{"formula": "SnV4O12", "sg": "R-3, rhombohedral", "xc": "r2SCAN", "conventional cell volume (hexagonal axes) [Å³]": 1611, "number of atoms in the cell": 102}
{"formula": "Cs2PbBrI5", "sg": "I4mm, tetragonal", "xc": "r2SCAN", "unit cell volume [Å³]": 819.5, "number of formula units Z": 2}
{"formula": "CoRuPd4Al6", "sg": "I4/mmm, tetragonal", "xc": "r2SCAN", "unit cell volume [Å³]": 325.7, "number of atoms in the cell": 24}
{"formula": "LiPb2InS4", "sg": "C2/m, monoclinic", "xc": "r2SCAN+rVV10", "unit cell volume (Z = 2) [Å³]": 361.8, "volume per atom [Å³]": 22.61}
{"formula": "SnGa2O4", "sg": "Ama2, orthorhombic", "xc": "PBEsol", "volume of the unit cell [Å³]": 414.4, "number of formula units Z": 4, "volume per atom [Å³]": 14.80}
{"formula": "Mo2ZnC", "sg": "R-3m, rhombohedral", "xc": "PET-OMAD-S (machine-learned potential)", "conventional cell volume (hexagonal axes) [Å³]": 156.4, "number of atoms in the cell": 12}
{"formula": "CaMn3Al9", "sg": "C2/m, monoclinic", "xc": "r2SCAN", "cell volume (26 atoms) [Å³]": 416.8, "volume per atom [Å³]": 16.03}
{"formula": "SiO2", "sg": "Fd-3m, cubic", "xc": "SevenNet-0 (machine-learned potential)", "unit-cell volume [Å³]": 414.8, "number of formula units Z": 8}
{"formula": "YB4", "sg": "P4/mbm, tetragonal", "xc": "r2SCAN", "cell volume (Z = 4) [Å³]": 202.6, "volume per atom [Å³]": 10.13}
{"formula": "orthorhombic GeS", "sg": "Pnma", "xc": "rev-vdW-DF2", "unit cell volume (Z = 4) [Å³]": 167.3}
{"formula": "VZn", "sg": "P4/nmm, tetragonal", "xc": "r2SCAN", "unit-cell volume [Å³]": 55.24, "number of formula units Z": 2}
{"formula": "BiTeI", "sg": "P3m1, trigonal", "xc": "vdW-DF3-opt2", "cell volume V [Å³]": 113.6, "number of formula units Z": 1, "volume per atom [Å³]": 37.86}
{"formula": "In2GaAlSb4", "sg": "Cm, monoclinic", "xc": "PET-OMAD-S (machine-learned potential)", "unit cell volume [Å³]": 506.7, "number of formula units Z": 2}
{"formula": "sphalerite ZnSe", "xc": "Stillinger-Weber (force field)", "unit cell volume (8 atoms) [Å³]": 182.2}
{"formula": "CBr2O4", "sg": "Pna21, orthorhombic", "xc": "r2SCAN+rVV10", "unit cell volume [Å³]": 447.0, "number of atoms in the cell": 28}
{"formula": "bct Sn", "sg": "I4/mmm, tetragonal", "xc": "PBE+D3", "cell volume (2 atoms) [Å³]": 55.67, "volume per atom [Å³]": 27.83}
{"formula": "InP", "sg": "I-4m2, tetragonal", "xc": "PBE+D3(BJ)", "conventional cell volume [Å³]": 102.4, "number of atoms in the cell": 4, "volume per atom [Å³]": 25.60}
{"formula": "CsLaO2", "sg": "R-3m, rhombohedral", "xc": "PBEsol", "unit-cell volume (hexagonal axes) [Å³]": 247.1, "number of formula units Z": 3}
{"formula": "HgS", "sg": "Pmmn, orthorhombic", "xc": "PET-MAD-S 1.6 (machine-learned potential)", "conventional cell volume [Å³]": 341.7, "number of atoms in the cell": 12, "volume per atom [Å³]": 28.48}
{"formula": "Co2TaSi3", "sg": "P-4m2, tetragonal", "xc": "r2SCAN", "unit cell volume [Å³]": 82.94, "number of formula units Z": 1}
{"formula": "Ti6AuTe2", "sg": "P-62m, hexagonal", "xc": "PBEsol", "cell volume [Å³]": 160.8, "number of formula units Z": 1}
{"formula": "GeSn2Se2Te", "sg": "Fmm2", "xc": "OFR2", "volume of the conventional unit cell [Å³]": 633.2, "number of atoms in the cell": 24}
{"formula": "NiAu4Ag", "sg": "P4/mmm, tetragonal", "xc": "PBEsol", "unit cell volume [Å³]": 94.83, "number of atoms in the cell": 6}
{"formula": "PtPdSi2", "sg": "Pm, monoclinic", "xc": "PET-OMat-S (machine-learned potential)", "cell volume V (Z = 4) [Å³]": 243.4}